Simulation summary

We ran r²SCAN on V$_5$WCr$_6$ in Cmmm, No. 65 and found that its site moments (W) is -0.45 μB.
We ran r²SCAN on Rb$_2$EuF$_6$ in P$\bar{3}$m1, No. 164 and found that its site moments (Eu) is 5.40 μB.
When EuCmZrVO6 in Cm is calculated with r2SCAN+U, the site moments (Eu) is 6.53 μB, the site moments (Cm) is -6.35 μB and the site moments (V) is 1.65 μB.
We ran r²SCAN on V$_8$Mn$_2$Co in C2/m, No. 12 and found that its site moments (Mn) is 0.18 μB and its site moments (Co) is 1.13 μB.
When Ac$_6$ReO$_{12}$ in R$\bar{3}$, No. 148 is calculated with r²SCAN, the site moments (Re) is 0.46 μB.
We ran r2SCAN+U on RaVOF$_4$ in Fdd2, No. 43 and found that its site moments (V) is 0.73 μB and its site moments (O) is -0.11 μB.
We ran r2SCAN+U+rVV10 on Cr$_3$SeI$_4$Cl$_3$ in P3m1, No. 156 and found that its site moments (Cr) is 2.94 μB, its site moments (Se) is -0.23 μB and its site moments (Cl) is -0.03 μB.
We ran r²SCAN on YZrSi in P4/nmm and found that its site moments (Y) is 0.05 μB and its site moments (Zr) is -0.08 μB.
We ran r²SCAN on Sr$_6$GaRu$_2$O$_{12}$ in C2/m, No. 12 and found that its site moments (Ru) is 1.32 μB.
We ran r²SCAN on orthorhombic cobalt diselenide in Pnnm, No. 58 and found that its site moments (Co) is 1.12 μB and its site moments (Se) is -0.04 μB.
When Co$_{21}$In$_2$B$_6$ in Fm$\bar{3}$m, No. 225 is calculated with r²SCAN, the site moments (In) is -0.05 μB and the site moments (B) is -0.10 μB.
When V3InSb5 in P6/mmm is calculated with r2SCAN+rVV10, the site moments (In) is 0.04 μB.
We ran r2SCAN+rVV10 on Cs$_2$AgGdBr$_6$ in Fm$\bar{3}$m, No. 225 and found that its site moments (Gd) is 6.96 μB.
When ZrVMn$_4$ in R3m, No. 160 is calculated with r²SCAN, the site moments (Zr) is -0.29 μB and the site moments (V) is -2.23 μB.
When Gd$_3$Os$_4$Ge$_{13}$ in Pm$\bar{3}$n, No. 223 is calculated with r²SCAN, the site moments (Os) is 0.00 μB.
When Rb2CuV2O4(PO4)2 in P21/c is calculated with r²SCAN, the site moments (Cu) is 0.70 μB.
When NaGdHgF$_6$ in P3, No. 143 is calculated with r²SCAN, the site moments (Gd) is 6.88 μB.
When CuIn$_2$SeS$_3$ in P1, No. 1 is calculated with r²SCAN, the site moments (Cu) is 0.32 μB and the site moments (Se) is 0.12 μB.
We ran r2SCAN+U on CaNiMoO(PO$_4$)$_2$ in Pnma, No. 62 and found that its site moments (Ni) is 1.70 μB and its site moments (Mo) is -0.96 μB.
When VZn$_6$ in Fm$\bar{3}$m, No. 225 is calculated with r²SCAN, the site moments (V) is 1.52 μB.
When Fe2OsBr8 in C2/m is calculated with r2SCAN+U+rVV10, the site moments (Fe) is 3.48 μB and the site moments (Os) is -1.20 μB.
When double perovskite Ba$_2$MnReO$_6$ is calculated with r2SCAN+U, the site moments (Mn) is 4.20 μB and the site moments (Re) is -0.40 μB.
When LiCm2RuO6 in P21/c is calculated with r²SCAN, the site moments (Cm) is 6.31 μB and the site moments (Ru) is -1.50 μB.
We ran r²SCAN on NbBaF6 in #12 and found that its site moments (Nb) is 0.48 μB.
When La$_2$Zr$_3$Sn$_4$ in P2$_1$/c, No. 14 is calculated with r²SCAN, the site moments (La) is 0.09 μB.
We ran r²SCAN on ZrNbFe$_4$ in F$\bar{4}$3m, No. 216 and found that its site moments (Zr) is -0.51 μB, its site moments (Nb) is -0.82 μB and its site moments (Fe) is 2.50 μB.
When CsAgCuCl$_4$ in P2$_1$/m, No. 11 is calculated with r2SCAN+rVV10, the site moments (Ag) is 0.12 μB and the site moments (Cu) is 0.52 μB.
We ran r²SCAN on Sc$_5$FeCu$_4$ in P4/mmm, No. 123 and found that its site moments (Fe) is 2.48 μB.
When K$_4$LiCe$_3$Se$_8$ in R$\bar{3}$m, No. 166 is calculated with r2SCAN+rVV10, the site moments (Ce) is 0.42 μB.
We ran r2SCAN+rVV10 on TlGaPaCl$_6$ in P$\bar{3}$1c, No. 163 and found that its site moments (Pa) is 0.93 μB.
When Rh$_6$PdPt$_5$ in Immm, No. 71 is calculated with r²SCAN, the site moments (Pd) is 0.17 μB.
We ran r²SCAN on Sc6RhSn2 in P-62m and found that its site moments (Rh) is 0.10 μB and its site moments (Sn) is -0.05 μB.